Task: estimate the HSE06 hybrid DFT result for SnCu$_2$Cs$_2$Te$_4$ in #21.
Answer: density 5.409 g/cm³, mean distance to the nearest neighbour 2.960 Å, lattice constant a 6.080 Å, lattice constant b 15.82 Å, lattice constant c 6.523 Å and mean distance from the Sn site to its 4 nearest neighbours 2.769 Å